According to GGA-PBEsol, Ti2NiPtGe2 (No. 115) has a directionally averaged linear coefficient of thermal expansion (CTE) at 300 K of 7.539 ×10⁻⁶ K⁻¹, an overall Grueneisen parameter (T = 300 K) of 1.547, a heat capacity C_p at 300 K of 138.54 J/(mol K) and a standard entropy at 298.15 K of 168.72 J/(mol K).

At the r²SCAN level, Ti2VAg (No. 123) shows an energy above hull (E_hull) of 43 meV atom⁻¹, a cohesive energy (E_coh) of 4.22 eV/atom, a DOS(E_F) of 0.71 per eV per atom, a bare Sommerfeld coefficient of 6.68 mJ/(mol K²) and a volumetric mass density of 6.46 g/cm^3.

According to r²SCAN, ZnSnAsP (No. 160) has a C_v(50 K) of 30.4 J/(mol K), a C_v(100 K) of 59.2 J/(mol K), a C_v(200 K) of 84.4 J/(mol K), a C_v(298 K) of 92.0 J/(mol K), a C_v(600 K) of 97.6 J/(mol K) and a C_v(1000 K) of 99.2 J/(mol K).

According to a learned potential, harmonic, on a structure that the potential relaxed and DFT didn't, La3AlO6 (No. 36) has an upper-to-lower edge frequency ratio of the lowest phonon band gap (machine-learning potential, 1 if no gap) of 1.04, an E_ZP (ML potential) of 61.1 meV atom⁻¹ and a MLIP vibrational entropy S_vib at 298 K of 213 J/(mol K).